First-principles data

According to r2SCAN, In3Zn2La3 [Immm, no. 71] has a cell volume (Z = 2) of 420.6 Å³.
At the HSE06 level, MgPbSeTe [Pmn2_1, no. 31] shows a unit cell volume of 247.8 Å³, a number of formula units Z of 2 and a volume per atom of 30.97 Å³.
According to r²SCAN+rVV10, L21 InAu2Th has a unit cell volume of 359.2 Å³ and a number of formula units Z of 4.
According to AM05, SnHgAu2SeTe3 [Cm, no. 8] has a unit cell volume of 502.8 Å³ and a number of atoms in the cell of 16.
According to HSE06+D3(BJ), Mo2PtNbS8 [P-6m2, no. 187] has a volume of the unit cell (12 atoms) of 208.4 Å³ and a volume per atom of 17.37 Å³.
At the rVV10 level, MoTaS4 [Pmmn] shows a cell volume V of 231.8 Å³ and a number of atoms in the cell of 12.
According to r2SCAN, Sc3PTe [P21/m] has a unit-cell volume of 218.1 Å³ and a number of formula units Z of 2.
At the r²SCAN+D3(BJ)-ATM level, Ga3Li [Pm-3m, no. 221] shows a volume of the conventional unit cell of 62.83 Å³ and a number of formula units Z of 1.
At the r2SCAN level, Au4Pd7Dy [P4/mmm, no. 123] shows a unit cell volume of 197.8 Å³ and a number of atoms in the cell of 12.
According to PBEsol, Sn2SeTe [Pmm2] has a unit-cell volume (4 atoms) of 116.0 Å³.
According to r²SCAN+rVV10, calcite LuBO3 has a cell volume V (hexagonal axes, Z = 6) of 334.8 Å³ and a volume per atom of 11.16 Å³.
According to PBEsol, SnMg3Se4 [P4/mmm, no. 123] has a unit cell volume of 176.8 Å³ and a number of atoms in the cell of 8.
At the r2SCAN level, Hf6BeBi2 [P-62m] shows a cell volume of 191.1 Å³ and a number of formula units Z of 1.
At the LAK level, Si2ON2 [Cmc2_1, no. 36] shows a conventional cell volume (Z = 4) of 237.4 Å³.
According to r2SCAN, Al4YLa3S12 [Pm, no. 6] has a volume of the unit cell of 407.2 Å³, a number of atoms in the cell of 20 and a volume per atom of 20.36 Å³.
At the PBEsol level, TiNa2Cs2Te4 [C222, no. 21] shows a unit cell volume (18 atoms) of 739.9 Å³ and a volume per atom of 41.11 Å³.
According to PBEsol, SnSiGe2 [R3m] has a conventional cell volume (hexagonal axes, 12 atoms) of 298.0 Å³.
According to r²SCAN+D3(BJ), WS2 [R-3m, no. 166] has a unit cell volume (hexagonal axes, 9 atoms) of 161.2 Å³.
At the PET-OMAD-S (machine-learned potential) level, SnInZn [P4/nmm, no. 129] shows a cell volume V (6 atoms) of 139.6 Å³.
According to PBE, delta-NbN has a volume of the conventional unit cell of 86.63 Å³ and a number of formula units Z of 4.
At the r2SCAN level, Sc5TlS8 [C2/m, no. 12] shows a unit-cell volume of 630.6 Å³, a number of atoms in the cell of 28 and a volume per atom of 22.52 Å³.
According to r2SCAN, V2CdCuO6 [Immm, no. 71] has a unit cell volume (40 atoms) of 397.2 Å³ and a volume per atom of 9.930 Å³.
According to r²SCAN+rVV10, LiKC2 [Pnma, no. 62] has a unit cell volume of 259.5 Å³ and a number of formula units Z of 4.
According to PBEsol, NbMoPt4Si6 [Pm] has a volume of the unit cell (Z = 1) of 177.5 Å³.